- Re₂Co₂₁B₆ in Fm3̄m, cubic: r²SCAN magnetic moment 23.64 μB/formula unit